DFT results

crystal & space group & system & theory & remark & result & lab value \\
\hline
Nb2NiSe2S4 & C2/m & at 300 K & r2SCAN+rVV10 & - & lattice thermal conductivity (κ$_{l}$) along [100] 2.4 W/m·K; b-axis lattice thermal conductivity 32 W/m·K; lattice thermal conductivity along the c axis 11 W/m·K & - \\
Y$_{4}$As$_{3}$Te & Pmmm & - & r2SCAN+rVV10 & - & density of states at the Fermi level with spin-orbit coupling 0.23 per eV per atom & - \\
ThNBr & P4/nmm & Nb on Th's site & r2SCAN+rVV10 with HSE06 band edges & - & ZPL (h⁺ capture at q = 0) 1.83 eV; structural relaxation energy after a defect of charge 0 captures a hole 0.44 eV; mean energy of the phonons coupled to hole capture by a centre of charge 0 64 meV; lower limit on the Huang–Rhys factor for hole capture by a center of charge 0 6.9; ΔE$_{b}$ (classical, nonradiative hole capture, q = 0) 1.10 eV; peak emission energy E$_{em}$ for hole capture at charge 0 (if radiative) 1.39 eV & - \\
K$_{2}$SrP$_{4}$O$_{12}$ & I$\bar{4}$ & - & r2SCAN, of the electrons alone, at long wavelengths & - & optical refractive index 1.532; double refraction 0.020 & - \\
P2TeO7 & P-1 & - & r²SCAN & - & ε$_{s}$ 11 & - \\
Co-Pd-Ni compound Co$_{2}$PdNi$_{2}$ & I4/mmm & (110) surface, 3.6 Å thick & EAM (force field) & - & surface energy per unit area 1.9 J m⁻² & - \\
hexagonal Rb2ThF6 & P-62m & substitutional oxygen impurity at the fluorine site, site 3f at 0.22 0 0, in the growth that favours it most & r2SCAN with HSE06 band edges & - & E$_{form}$ at the VBM (q = 0) 1.65 eV; E$_{form}$ at the VBM (q = -1) 5.56 eV & - \\
monoclinic Gd$_{2}$WO$_{6}$ & - & - & r²SCAN & - & average QTAIM atomic volume of Gd 14.2 Å³; average QTAIM atomic volume of W 9.6 Å³; average QTAIM atomic volume of O 13.4 Å³ & - \\
Ti(SeO$_{3}$)$_{2}$ & P2$_{1}$/c & interstitial hydrogen & HSE & - & charge-state transition level (+1/0) referenced to the VBM 3.40 eV; charge-state transition level (+1/0) under the CBM 0.62 eV; charge-state transition level (0/-1) referenced to the VBM 3.75 eV; charge-state transition level (0/-1) under the CBM 0.28 eV & - \\
La-Ni-In compound LaNi$_{2}$In$_{2}$ & C2/m & - & r²SCAN & - & 450 nm reflectance 47 %; 550 nm reflectance 49 %; 633 nm reflectance 51 %; 650 nm reflectance 52 % & - \\
Sc3In3GaN7 & R3m & - & r²SCAN & - & V/N 12 Å3/atom & - \\
Mn-Nb-Ga compound Mn$_{2}$NbGa & Fm$\bar{3}$m & - & r2SCAN+SOC & - & net spin magnetization 1.09 T & - \\
Au$_{2}$CdSiS$_{3}$Te & Cm & - & HSE & - & mean bond length between the Au site and its 4 nearest neighbours 2.717 Å & - \\
HgI2 & Cmc21 & - & r2SCAN+rVV10 shifted to the HSE06 gap & - & long-wavelength limit of the optical refractive index n$_{∞}$ 2.30; high-frequency dielectric constant ε$_{∞}$ 5.29; optical constant n at 589 nm 2.45; birefringence in the long-wavelength limit 0.347; optical birefringence at 589 nm 0.445; Abbe no. 10 & HgI2 (P42/nmc): refractive index 2.45 (at 589 nm, lower of two listed values); HgI2 (tetragonal, P42/nmc): size of the birefringence 0.293 (at 589 nm) \\
Ca2BiFeO6 & C2/m & (111) surface, ending in O over O and O, from the bulk band edges & HSE & - & surface ionization potential 6.4 eV & - \\
I-42m Ag2BaGeS4(100) on Pmc21 AlInN2(110) [wurtzite (10-10)] & - & - & r2SCAN+rVV10 & - & ideal work of separation (W$_{sep}$) 0.974 J m⁻²; shortest interatomic distance across the interface 1.92 Å; interface dipole 0.730 eV & - \\
Y$_{5}$Se$_{2}$S$_{5}$ & C2/m & - & r²SCAN & - & T$_{vis}$ of a 10 nm film 87 %; hyperbolic bandwidth 0.57 eV; ⟨ε$_{2}$^inter⟩ (800–2500 nm) 3.4 & - \\
Pnma Ni3B(010) on R-3m YOF(0001) & - & - & r2SCAN+rVV10 & this method failed a lab check: work of separation & ideal work of separation (W$_{sep}$) 0.85 J m⁻² & - \\
Tl2Ce2NpS6 & C2/m & - & r2SCAN+rVV10 & - & NN Np–S separation 2.71 Å; NN Ce–S separation 2.83 Å; NN Tl–S separation 3.21 Å & - \\
P-phase sodium metaniobate & - & r²SCAN-relaxed geometry & DD-r2SCANH with spin-orbit coupling & - & calculated energy gap 4.5 eV & band gap 3.48 eV \\
Ba$_{3}$In$_{2}$O$_{6}$ (barium indium oxide) & I4/mmm & potassium atom occupying a barium lattice site, crystallographic site 4e, x/a = 0, y/b = 0, z/c = 0.18 & DD-RSH-CAM & further charges may be stable & charge-state transition level (0/-1) referenced to the VBM 0.96 eV; charge-state transition level (0/-1) under the CBM 2.14 eV & - \\
Ca3P4 & Fdd2 & - & r2SCAN+SOC & The undoped crystal's own electrons and holes change the coefficient by 10 μV/K or more up to 10¹⁹ per cm³ at 900 K, and the second set's often at heavier doping and lower temperature too. Those values hang on the gap, and on giving electrons and holes the same relaxation time. r2SCAN usually makes a gap too narrow. HSE06 gives these bands a gap of 1.47 eV & S (undoped, 600 K) -507 μV K⁻¹; S (undoped, 900 K) -345 μV K⁻¹ & - \\
Zr-Ti-Fe compound ZrTiFe$_{4}$ & F$\bar{4}$3m & - & r²SCAN & - & G-modulus 85 GPa; Young's modulus 213 GPa & - \\
AgPtF5 & C2/c & - & r2SCAN shifted to the HSE06 gap & - & calculated onset–gap separation (E$_{onset}$ − E$_{gap}$) 0.05 eV; optical absorption edge at 10 μm⁻¹ (direct transitions only) 3.58 eV; α$_{dir}$(589 nm) 5.8 per μm; ideal PCE at 0.5 μm absorber thickness (direct transitions only) 26.3 % & - \\